Simulation summary

Within r2SCAN+rVV10 with HSE06 band edges, monolayer PtSSe stacked on monolayer HfSe2 (remark: this method failed a lab check: barrier for holes) is found to have a VBO (HfSe2 relative to PtSSe) of 0.151 eV.